First-principles data

Cd3HgS2Te2 (R3m) was studied in PBEsol, where its unit cell volume (hexagonal axes, 24 atoms) equals 704.0 Å³.
Within r2SCAN+rVV10, tetragonal Ba4BiSe2 (I41/amd, no. 141) is found to have a unit cell volume of 1168 Å³ and a number of atoms in the cell of 28.